Simulation summary

PBEsol+U run on Ta2MoO8 (#35) finished: mean electron mass = 0.63 electron masses
r²SCAN+rVV10 run on AgBSe2 (#8) finished: electron density of states mass = 0.42 m_e, effective density of conduction states at 300 K = 6.9e+18 per cm³, distance to the next conduction band = 0.98 eV, hole mass = 0.47 m_e, hole density of states mass = 0.86 m_e, effective density of valence states at 300 K = 2e+19 per cm³
r²SCAN+rVV10 run on rock-salt GaTe(110) slab finished: surface energy = 0.46 J/m²
r2SCAN meta-GGA run on Ba8Bi4O17 (#8) (remark: signs depend on the cell's orientation) finished: second-harmonic coefficient (d13) = 31.2 pm/V, second-harmonic coefficient (d33) = 23.2 pm/V, second-harmonic coefficient (d11) = 20.2 pm/V, second-harmonic coefficient (d31) = -18.7 pm/V, second-harmonic coefficient (d12) = -7.98 pm/V, second-harmonic coefficient (d32) = 5.20 pm/V
r²SCAN + SOC run on Fe2CoB2 (#127) finished: spin magnetisation = 1.67 T
r2SCAN meta-GGA run on HgAl2S4 (Fd-3m), at 600 K finished: frequency below which heat is carried in 100 nm grains (50%) = 123 cm-1, frequency below which heat is carried in 100 nm grains (90%) = 243 cm-1
r²SCAN+U run on Sr3LaCo2Ta2O12 (#6) finished: hole mass (along a) = 3.0 m_e, hole mass (along b) = 3.1 m_e
r2SCAN meta-GGA run on SrRuSi2(150) slab (#63) finished: surface energy = 1.02 J/m²
HSE06 hybrid DFT run on Ba3Mg2Bi4 (#12) finished: theoretical band gap with spin-orbit coupling = 0.00 eV
HSE06 hybrid DFT run on NaPtTeO6 (#163) finished: theoretical band gap = 0.62 eV
r2SCAN meta-GGA run on BiRh(SeO3)3 (#19) finished: electron density of states mass = 1.8 m_e, effective density of conduction states at 300 K = 6e+19 per cm³, distance to the next conduction band = 0.09 eV, hole mass = 17 m_e, hole density of states mass = 13 m_e, effective density of valence states at 300 K = 1.2e+21 per cm³
r2SCAN meta-GGA run on MgCd3SeTe3 (Pmm2), +1% uniaxial strain along [010] finished: lowest optical phonon at the zone centre (negative if imaginary) = 32.97 cm⁻¹, mean electronic relative permittivity = 6.609, long-wavelength refractive index (mean over directions) = 2.571
GAM run on InGa3PSb3 (#156) finished: elastic constant C44 = 22.31 GPa, Poisson's ratio (Hill average) = 0.235, Vickers hardness (empirical estimate) = 3.791 GPa, longitudinal speed of sound in a polycrystal = 3.843 km/s, transverse speed of sound in a polycrystal = 2.261 km/s, elastic Debye temperature = 238.9 K
HSE06 hybrid DFT run on Hf2ZrNi4As4 (Pm) finished: theoretical band gap with spin-orbit coupling = 0.00 eV
DFT (PBEsol) run on CuNiGe3O8 (#8) finished: shear modulus (Hill average) = 72.23 GPa, Young's modulus (Hill average) = 187.8 GPa, highest zone-centre vibration of the computed cell = 706.7 cm⁻¹, largest spin moment on one atom = 1.567 μB, energy of mixing from Ni2Ge3O8 and Cu2Ge3O8 in the C2/m structure = 0.791 meV/atom, Poisson's ratio (Hill average) = 0.300
r²SCAN + SOC run on Sr2MnAsO6 (#87) finished: orbital moments (spins along c, Mn) = -0.026 μB
HSE06 hybrid DFT run on K2Zn2Si8O19 (#5) finished: electronic permittivity = 2.42, refractive index = 1.55, birefringence = 0.010, reflectance below the gap = 0.047, electronic polarisability = 31.9 Å³ per formula unit
r²SCAN with HSE06 band edges run on Cd3BeS4 (I-42m), interstitial S, in the growth that favours it most finished: formation energy with Fermi level in mid gap = 1.60 eV
r²SCAN+rVV10 run on CaNb2O6(110)/cubic ZnS(100) interface, lattice match 2 finished: work of separation = 0.666 J/m², shortest distance across = 1.98 Å, interface dipole = -0.502 eV
r2SCAN meta-GGA run on BaTiIrO6 (#149) finished: bulk modulus = 98 GPa
r²SCAN with HSE06 band edges run on CuScHfSe4 (#74), Mg substituting for Cu, under the most favorable growth conditions for the defect (remark: further charges may be stable) finished: formation energy with Fermi level in mid gap = 0.25 eV
r²SCAN+rVV10 with HSE06 band edges run on BaSnF6(01-12)/AlSb(110) heterojunction finished: valence offset (film less substrate) = -5.90 eV, conduction offset (film less substrate) = 0.293 eV
r2SCAN meta-GGA run on Li2MnNpO6 (R3) finished: electron mass (in the ab plane) = 2.3 m_e, electron mass (along c) = 1.4 m_e
r2SCAN meta-GGA run on ZrCo3B2 (#191) finished: elastic constant (C11) = 473 GPa, elastic constant (C12) = 108 GPa, elastic constant (C13) = 214 GPa, elastic constant (C33) = 349 GPa, elastic constant (C44) = 170 GPa